First-principles data

BiSc₆O₁₂ (space group R-3) was studied in r2SCAN meta-GGA, where its vibrational Helmholtz energy A_vib at 50 K equals 63 meV atom⁻¹, its vibrational Helmholtz energy A_vib at 100 K equals 61 meV atom⁻¹, its vibrational Helmholtz energy A_vib at 200 K equals 53 meV atom⁻¹, its vibrational Helmholtz energy A_vib at 298 K equals 37 meV atom⁻¹, its vibrational Helmholtz energy A_vib at 600 K equals -49 meV atom⁻¹ and its vibrational Helmholtz energy A_vib at 1000 K equals -219 meV atom⁻¹.